Task: estimate the r2SCAN + spin-orbit coupling result for Sr$_2$MgWO$_6$ [P2$_1$/c, monoclinic].
Answer: r2SCAN gap with the coupling 3.43 eV
In the lab, Sr2MgWO6 (I4/m) shows an optical gap of 3.6 eV (onset of absorption, approximate).